Simulation summary

[PET-MAD-S 1.6 (machine-learned potential)] LaYSnSe (R3m): volume per atom = 29.7 A^3/atom